First-principles data

Q: What does r2SCAN give for SrPbB8O14 in Pm?
A: The magnetization M is 0.00 μB/atom.